{"formula": "MoSnS3Te", "sg": "P3m1", "xc": "rVV10", "cell volume V (Z = 1) [Å³]": 143.7, "volume per atom [Å³]": 23.95}
{"formula": "CrPI", "sg": "P-6m2", "xc": "rev-vdW-DF2", "cell volume V [Å³]": 144.6, "number of formula units Z": 2}
{"formula": "ordered Mg0.5Zn0.5O", "sg": "Cm", "xc": "DFT-PBEsol", "cell volume V (32 atoms) [Å³]": 378.5, "volume per atom [Å³]": 11.83}
{"formula": "NaCaLa3Pt5As5", "sg": "Cc", "xc": "DFT-r2SCAN", "cell volume V [Å³]": 1334, "number of atoms in the cell": 60, "volume per atom [Å³]": 22.23}
{"formula": "Sn3TiO8", "sg": "Immm", "xc": "DFT-HSE06", "cell volume V (Z = 2) [Å³]": 279.0}
{"formula": "Al2Zr6N", "sg": "Fm-3m", "xc": "DFT-r2SCAN", "cell volume V [Å³]": 697.3, "number of atoms in the cell": 36, "volume per atom [Å³]": 19.37}
{"formula": "Cr3Nb", "sg": "Immm", "xc": "TM", "cell volume V [Å³]": 103.2, "number of atoms in the cell": 8}
{"formula": "Sb2AsTe", "sg": "R-3m", "xc": "DFT (LDA)", "cell volume V (hexagonal axes, 12 atoms) [Å³]": 325.8}